Task: estimate the DFT-LDA result for GdRh2Si2 (space group I4/mmm, tetragonal) (remark: in its own antiferromagnetic order).
Answer: net moment per formula unit 0.00 μB

Q: What does r²SCAN give for Ca2Co3Zn (space group R-3m) (remark: another spin order may be lower)?
A: The net moment per formula unit is 3.72 μB.

Q: What does r²SCAN+rVV10 give for CsLa2Y2Te5 (space group R-3m, rhombohedral)?
A: The net moment per formula unit is 0.00 μB.

Task: estimate the r²SCAN result for SrFe2OS2 (space group Pmmn, orthorhombic).
Answer: net moment per formula unit 0.00 μB

Q: What does GGA-PBE give for FeNiSbCl (space group P3m1, trigonal) (remark: another spin order may be lower)?
A: The net moment per formula unit is 2.40 μB.

Task: estimate the r²SCAN result for ZrVS4 (space group P-3m1, trigonal) (remark: another spin order may be lower).
Answer: net moment per formula unit 1.03 μB

Task: estimate the r²SCAN+rVV10 result for Sn4O3F2 (space group R3, rhombohedral).
Answer: net moment per formula unit 0.00 μB

Q: What does r²SCAN+rVV10 give for YGa (space group Cmcm, orthorhombic)?
A: The net moment per formula unit is 0.3 μB.

Q: What does WC give for LaMn2Li3 (space group P6/mmm) (remark: not the ground state)?
A: The net moment per formula unit is 6.64 μB.

Q: What does r²SCAN give for MnFe8 (space group I4/mmm, tetragonal)?
A: The net moment per formula unit is 16.90 μB.

Q: What does r²SCAN give for LiAgGa2S4 (space group I-4)?
A: The net moment per formula unit is 0.00 μB.

Q: What does r²SCAN give for Li8SrAg (space group R-3m, rhombohedral)?
A: The net moment per formula unit is 0.00 μB.

Q: What does WC give for Mn4CoAl5 (space group P4/mmm, tetragonal) (remark: other calculations of this phase find no net moment)?
A: The net moment per formula unit is 9.34 μB.

Task: estimate the r²SCAN result for YIr5 (space group P6/mmm, hexagonal).
Answer: net moment per formula unit 0.00 μB

Q: What does r²SCAN give for SrSn2O5 (space group Pbam, orthorhombic)?
A: The net moment per formula unit is 0.00 μB.

Task: estimate the r²SCAN result for Co2Pt4CuAl (space group Cm, monoclinic) (remark: another spin order may be lower).
Answer: net moment per formula unit 4.08 μB

Task: estimate the B3LYP result for titanium monoboride (TiB) (space group Pnma, orthorhombic).
Answer: net moment per formula unit 0.00 μB

Task: estimate the r²SCAN result for Li3RhPa2Se6 (space group C2/m, monoclinic).
Answer: net moment per formula unit 2.00 μB

Task: estimate the r²SCAN result for Li3V6O13 (space group C2/m, monoclinic) (remark: another spin order may be lower).
Answer: net moment per formula unit 7.00 μB

Q: What does r²SCAN give for CaCrAs (space group P4/nmm, tetragonal)?
A: The net moment per formula unit is 0.00 μB.

Task: estimate the r²SCAN result for MgVF5 (space group C2/c, monoclinic) (remark: other calculations of this phase find no net moment).
Answer: net moment per formula unit 2.00 μB

Task: estimate the PBE+U result for CaB2MnO6 (space group R-3) (remark: other calculations of this phase find no net moment).
Answer: net moment per formula unit 3.0 μB

Q: What does r²SCAN+rVV10 give for pyrite-type PtBi2 (space group Pa-3)?
A: The net moment per formula unit is 0.00 μB.

Q: What does GGA-PBEsol give for Sc6Co4NiPd (space group I4/mmm, tetragonal) (remark: another spin order may be lower)?
A: The net moment per formula unit is 0.84 μB.